{"compound": "monoclinic YOs3O9", "space_group": "P21/m, No. 11", "method": "r²SCAN", "unit cell volume (26 atoms) [Å³]": 306.0, "volume per atom [Å³]": 11.77}
{"compound": "BaSrTa2O6", "space_group": "Fm-3m", "method": "r²SCAN", "cell volume V (40 atoms) [Å³]": 536.4}
{"compound": "monoclinic Ti2TaVC4", "space_group": "P2/m, No. 10", "method": "PET-OMat-S (machine-learned potential)", "unit cell volume (Z = 1) [Å³]": 81.49, "volume per atom [Å³]": 10.19}
{"compound": "rhombohedral ordered In0.5Ga0.5P0.75As0.25", "space_group": "R3m, No. 160", "method": "HSE06", "unit cell volume (hexagonal axes, 24 atoms) [Å³]": 567.6}
{"compound": "tetragonal BiTa2Ge2Sb", "space_group": "P4mm, No. 99", "method": "PET-OMat-S (machine-learned potential)", "cell volume (6 atoms) [Å³]": 120.8}
{"compound": "monoclinic YScSe2O6F2", "space_group": "Pm, No. 6", "method": "HSE06", "unit cell volume (Z = 1) [Å³]": 186.8}
{"compound": "Zn3Zr2TiN6", "space_group": "P31m", "method": "PBEsol", "volume of the unit cell [Å³]": 138.8, "number of atoms in the cell": 12, "volume per atom [Å³]": 11.56}
{"compound": "monoclinic Mo4SSe5Te2", "space_group": "Pm, No. 6", "method": "PBE+D3(BJ)", "conventional cell volume [Å³]": 245.4, "number of formula units Z": 1}
{"compound": "orthorhombic Ca4Ga6O12(O2)", "space_group": "Fmm2, No. 42", "method": "HSE06", "conventional cell volume [Å³]": 1519, "number of formula units Z": 4}
{"compound": "monoclinic Ru2P2S", "space_group": "P21/c, No. 14", "method": "r²SCAN+rVV10", "cell volume V (40 atoms) [Å³]": 576.0, "volume per atom [Å³]": 14.40}
{"compound": "RbPdNiF5", "space_group": "Imma", "method": "PBE+U", "cell volume (Z = 4) [Å³]": 507.5, "volume per atom [Å³]": 15.86}
{"compound": "osarsite (OsAsS)", "method": "HSE06", "cell volume V (Z = 4) [Å³]": 193.4}
{"compound": "hexagonal Sc3CuAl3Ge2", "space_group": "P-62m, No. 189", "method": "PBEsol", "unit cell volume (Z = 1) [Å³]": 151.9}
{"compound": "tetragonal InGa2Al3P6", "space_group": "P-4m2, No. 115", "method": "PET-OMAD-S (machine-learned potential)", "cell volume V (Z = 1) [Å³]": 253.2}
{"compound": "SnGeS2", "space_group": "Pmn21", "method": "r²SCAN+rVV10", "volume of the conventional unit cell [Å³]": 181.8, "number of formula units Z": 2}
{"compound": "tetragonal TiNiCo2Al10", "space_group": "I4/mmm, No. 139", "method": "EAM (force field)", "remark": "doubtful: it relaxed to a cell whose proportions differ from the given one's by over 8%", "cell volume V (28 atoms) [Å³]": 468.3, "volume per atom [Å³]": 16.72}
{"compound": "rhombohedral W2Co3Ag", "space_group": "R-3m, No. 166", "method": "MACE-MPA-0 (machine-learned potential)", "cell volume V (hexagonal axes) [Å³]": 239.9, "number of formula units Z": 3}
{"compound": "tetragonal CaPt2ZnGe", "space_group": "P4/nmm, No. 129", "method": "r²SCAN-L", "volume of the unit cell [Å³]": 188.1, "number of atoms in the cell": 10}
{"compound": "orthorhombic Y2RhSi", "space_group": "Amm2, No. 38", "method": "PBEsol", "unit cell volume [Å³]": 169.5, "number of atoms in the cell": 8}
{"compound": "triclinic Cs2AuCl4", "space_group": "P-1, No. 2", "method": "rev-vdW-DF2", "cell volume V (7 atoms) [Å³]": 229.6}
{"compound": "orthorhombic SiTeI2", "space_group": "Pna21, No. 33", "method": "r²SCAN", "cell volume V (16 atoms) [Å³]": 687.5, "volume per atom [Å³]": 42.97}
{"compound": "hexagonal NdNi2SbO6", "space_group": "P63/m, No. 176", "method": "r²SCAN+U+rVV10", "unit cell volume [Å³]": 706.2, "number of formula units Z": 6}
{"compound": "tetragonal LuNiZnSi2", "space_group": "I-4m2, No. 119", "method": "r²SCAN", "cell volume V [Å³]": 151.2, "number of atoms in the cell": 10}
{"compound": "tetragonal In2BiP", "space_group": "I-42d, No. 122", "method": "HSE06+D3", "unit cell volume [Å³]": 478.2, "number of formula units Z": 4, "volume per atom [Å³]": 29.89}
{"compound": "Y3C2I", "space_group": "P-3m1", "method": "PBEsol", "volume of the unit cell (6 atoms) [Å³]": 121.1}
{"compound": "tetragonal Hf2Si (dihafnium silicide)", "space_group": "I4/mcm, No. 140", "method": "TM", "volume of the unit cell (Z = 4) [Å³]": 218.5}
{"compound": "cubic Sc2RuIr", "space_group": "Fm-3m, No. 225", "method": "r²SCAN", "unit cell volume (Z = 4) [Å³]": 262.0}
{"compound": "W6FeNi", "space_group": "Pm-3", "method": "PBE", "unit-cell volume (8 atoms) [Å³]": 119.6}
{"compound": "aragonite-type barium carbonate", "method": "PBE", "cell volume V (Z = 4) [Å³]": 315.4, "volume per atom [Å³]": 15.77}
{"compound": "In4AsP3", "space_group": "P-43m", "method": "r²SCAN+rVV10", "unit cell volume (8 atoms) [Å³]": 209.0}
{"compound": "Mg3HfPd4", "space_group": "P4/mmm", "method": "r²SCAN", "unit cell volume (Z = 1) [Å³]": 132.3}
{"compound": "yavapaiite-type BaGeP2O8", "method": "AM05", "unit cell volume (24 atoms) [Å³]": 317.8}